At the r2SCAN level, ScZrRuIr [F4̄3m, cubic] shows an energy above hull of 0.0 meV/atom, a cohesive energy of 6.71 eV/atom, a states at Fermi level of 0.23 per eV per atom, an unenhanced Sommerfeld coefficient of 2.20 mJ/(mol K²), a density of 10.5 g/cm³ and a formation energy with spin-orbit coupling of -0.920 eV/atom.

According to r2SCAN, Ca₂Rh₅ZnAs₂ [P4/mbm, tetragonal] has an energy above hull of 71 meV/atom, a cohesive energy of 4.50 eV/atom, a states at Fermi level of 0.26 per eV per atom, an unenhanced Sommerfeld coefficient of 6.2 mJ/(mol K²) and a density of 8.18 g/cm³.

At the r2SCAN level, La₂Ni₃PdSi₄ [P4̄m2, tetragonal] shows an energy above hull of 12 meV/atom, a cohesive energy of 5.27 eV/atom, a states at Fermi level of 0.59 per eV per atom, an unenhanced Sommerfeld coefficient of 13.9 mJ/(mol K²) and a density of 6.73 g/cm³.

At the r2SCAN level, MnPd5Pt2 [Pbam] shows an energy above hull of 11 meV/atom, a cohesive energy of 4.61 eV/atom, a states at Fermi level of 1.23 per eV per atom, an unenhanced Sommerfeld coefficient of 23.20 mJ/(mol K²), a density of 13.58 g/cm³ and a formation energy with spin-orbit coupling of -0.228 eV/atom.

According to r2SCAN, YMgSn3 [Pbcm] has an energy above hull of 74 meV/atom, a cohesive energy of 3.51 eV/atom, a states at Fermi level of 0.45 per eV per atom, an unenhanced Sommerfeld coefficient of 5.30 mJ/(mol K²), a density of 6.13 g/cm³ and a formation energy with spin-orbit coupling of -0.390 eV/atom.

According to r2SCAN+U, VWO₄ [Pbcn, orthorhombic] has an energy above hull of 51 meV/atom, a states at Fermi level of 0.06 per eV per atom, an unenhanced Sommerfeld coefficient of 0.78 mJ/(mol K²), a density of 7.79 g/cm³ and a states at Fermi level with spin-orbit coupling of 0.05 per eV per atom.

According to r2SCAN, CoZn₄ [I4/mmm, tetragonal] has an energy above hull of 88 meV/atom, a cohesive energy of 2.10 eV/atom, a states at Fermi level of 0.23 per eV per atom, an unenhanced Sommerfeld coefficient of 2.70 mJ/(mol K²) and a density of 8.05 g/cm³.

At the r2SCAN level, ScAg2Sb [P4/mmm] shows an energy above hull of 165 meV/atom, a cohesive energy of 3.47 eV/atom, a states at Fermi level of 0.28 per eV per atom, an unenhanced Sommerfeld coefficient of 2.64 mJ/(mol K²), a density of 7.83 g/cm³ and a formation energy with spin-orbit coupling of -0.394 eV/atom.

At the r2SCAN+rVV10 level, K₄LiPa₃S₈ [R3̄m, rhombohedral] shows an energy above hull of 44 meV/atom, a cohesive energy of 4.91 eV/atom, a states at Fermi level of 0.40 per eV per atom, an unenhanced Sommerfeld coefficient of 14.9 mJ/(mol K²), a density of 4.48 g/cm³ and a formation energy with spin-orbit coupling of -1.749 eV/atom.

At the r2SCAN level, ScHfPdPt [F4̄3m, cubic] shows an energy above hull of 85 meV/atom, a cohesive energy of 6.02 eV/atom, a states at Fermi level of 0.76 per eV per atom, an unenhanced Sommerfeld coefficient of 7.16 mJ/(mol K²), a density of 12.14 g/cm³ and a formation energy with spin-orbit coupling of -0.977 eV/atom.

According to r2SCAN+rVV10, MgIn₂Bi₂ [Cm, monoclinic] has an energy above hull of 86 meV/atom, a cohesive energy of 2.48 eV/atom, a states at Fermi level of 0.24 per eV per atom, an unenhanced Sommerfeld coefficient of 2.80 mJ/(mol K²), a density of 7.35 g/cm³ and a formation energy with spin-orbit coupling of -0.031 eV/atom.

According to r2SCAN, CeFe₃B₂ [Cmmm, orthorhombic] has an energy above hull of 100 meV/atom, a cohesive energy of 5.24 eV/atom, a states at Fermi level of 0.60 per eV per atom, an unenhanced Sommerfeld coefficient of 8.46 mJ/(mol K²) and a density of 7.90 g/cm³.

According to r2SCAN, V2CrFe [Fm-3m] has an energy above hull of 8 meV/atom, a cohesive energy of 4.44 eV/atom, a states at Fermi level of 0.51 per eV per atom, an unenhanced Sommerfeld coefficient of 4.80 mJ/(mol K²) and a density of 6.85 g/cm³.

At the r2SCAN level, Au₃InSb [Cmcm, orthorhombic] shows an energy above hull of 40 meV/atom, a cohesive energy of 3.14 eV/atom, a states at Fermi level of 0.28 per eV per atom, an unenhanced Sommerfeld coefficient of 3.30 mJ/(mol K²), a density of 11.57 g/cm³ and a formation energy with spin-orbit coupling of -0.092 eV/atom.

According to r2SCAN, Ni₆IrZn₅ [Immm, orthorhombic] has an energy above hull of 40 meV/atom, a cohesive energy of 3.71 eV/atom, a states at Fermi level of 0.63 per eV per atom, an unenhanced Sommerfeld coefficient of 17.9 mJ/(mol K²), a density of 10.25 g/cm³ and a formation energy with spin-orbit coupling of -0.180 eV/atom.

According to r2SCAN, La₂MnCo₃ [Cmcm, orthorhombic] has an energy above hull of 194 meV/atom, a cohesive energy of 4.13 eV/atom, a states at Fermi level of 0.90 per eV per atom, an unenhanced Sommerfeld coefficient of 12.72 mJ/(mol K²) and a density of 7.91 g/cm³.